DFT results

Compound	Symmetry	Theory	Result
LaCBr	#12	r2SCAN+rVV10	cell volume V 301.9 Å³; number of atoms in the cell 12; volume per atom 25.16 Å³
MoHf4	#12	PBEsol	unit-cell volume 200.9 Å³; number of formula units Z 2
WNbS3Se	#25	vdW-DF-cx	unit cell volume (12 atoms) 229.2 Å³
UGa3	Pm-3m	PBEsol	unit cell volume 74.05 Å³; number of formula units Z 1
UWB4	Cmmm	r2SCAN	cell volume (24 atoms) 253.9 Å³; volume per atom 10.58 Å³
NaGeNbO5	#15	r2SCAN	volume of the unit cell (32 atoms) 411.2 Å³
CdZnTe2	P3m1	PBEsol	cell volume 123.0 Å³; number of atoms in the cell 4
NbTiGe4	#22	SCAN	volume of the conventional unit cell 381.1 Å³; number of formula units Z 4; volume per atom 15.88 Å³
Zn2Pt3Sr	#191	SevenNet-0 (machine-learned potential)	unit cell volume (6 atoms) 112.4 Å³
cubic SnNb3	-	r2SCAN+D3(BJ)-ATM	unit-cell volume 147.7 Å³; number of atoms in the cell 8
VMnO4	#15	r2SCAN	volume of the conventional unit cell (24 atoms) 289.2 Å³
zinc-blende AlP	#216	PBEsol+D3(BJ)	unit cell volume 159.9 Å³; number of atoms in the cell 8
NpGaCs2Br6	#12	r2SCAN+rVV10	volume of the conventional unit cell 771.0 Å³; number of atoms in the cell 20
Ni4PtPd4Co4	#87	PET-OMat-S (machine-learned potential)	cell volume 331.0 Å³; number of formula units Z 2
ordered Mg0.2Cd0.2Zn0.6S	#160	PBEsol	cell volume (hexagonal axes, 30 atoms) 626.7 Å³
InTe2	P-3m1	MACE-MPA-0 (machine-learned potential)	unit cell volume (3 atoms) 92.36 Å³
PbPtYLi	#216	r2SCAN	cell volume 313.8 Å³; number of atoms in the cell 16
Al2Pt2Ba	#139	SevenNet-0 (machine-learned potential)	cell volume V (10 atoms) 212.5 Å³
BiV3Sb	#166	LDA	volume of the conventional unit cell (hexagonal axes, 30 atoms) 522.0 Å³; volume per atom 17.40 Å³
ordered Al0.5Ga0.5BN2	#38	PET-MAD-S 1.6+D3(BJ) (machine-learned potential)	cell volume V 130.1 Å³; number of atoms in the cell 16
W2CuPt	Pmmm	MACE-MPA-0 (machine-learned potential)	cell volume V (Z = 1) 59.39 Å³; volume per atom 14.85 Å³
YbIr3Ge2	Imma	r2SCAN	conventional cell volume (Z = 4) 407.5 Å³
C8H8CoN4O2S2	#14	r2SCAN+rVV10	unit cell volume (50 atoms) 544.5 Å³
ordered Sc0.5Al0.5N	#166	r2SCAN	volume of the conventional unit cell (hexagonal axes) 118.2 Å³; number of atoms in the cell 12